{"formula": "MgSc3N", "sg": "C2/m, monoclinic", "xc": "r2SCAN", "ρλ figure of merit along the worst transport axis [×10⁻¹⁶ Ω m²]": 73.1}
{"formula": "Ir4NiMo5", "sg": "P4/mmm, tetragonal", "xc": "r2SCAN", "ρλ figure of merit along the worst transport axis [×10⁻¹⁶ Ω m²]": 18.0, "current spin polarization [%]": 6}